{"compound": "TiNb2AlC2", "space_group": "P63/mmc", "system": "using the TiMo2AlC2 cell parameters", "method": "DFT-PBEsol", "K0 [GPa]": 278}
{"compound": "Ca2Y2Zn3", "space_group": "R-3m", "method": "DFT-r2SCAN", "modulus of elasticity in shear [GPa]": 23.3, "Young's modulus [GPa]": 58.0, "lateral contraction ratio ν": 0.24, "density [g cm⁻³]": 4.12, "modulus of hydrostatic compression [GPa]": 36.9, "universal anisotropy": 0.17}
{"compound": "Y3CuO6", "space_group": "P-1", "system": "Mg_Y, Wyck. 2i, x/a = 0.39, y/b = 0.47, z/c = 0.73", "method": "DFT-HSE06", "charge-state transition level (+1/-1) referenced to the VBM [eV]": 1.21, "charge-state transition level (+1/-1) under the CBM [eV]": 1.05}
{"compound": "ordered Ba0.5Ca0.5Te2", "space_group": "P4/nbm", "system": "electrons", "method": "HSE06 with spin–orbit coupling", "max. power factor/τ (T = 300 K) [×10¹⁰ W/(m K² s)]": 41, "max. power factor/τ (T = 600 K) [×10¹⁰ W/(m K² s)]": 110, "max. power factor/τ (T = 900 K) [×10¹⁰ W/(m K² s)]": 150}